At the HSE06+BSE level, CsMgBr3 (space group P63/mmc) (on the lattice of CsMgCl3) shows a n at 589 nm including e–h interaction of 2.016.
According to HSE06+BSE, cubic KSrRhH6 (space group #216) (+2% biaxial strain in the (110) plane) has a n at 589 nm including e–h interaction of 2.119.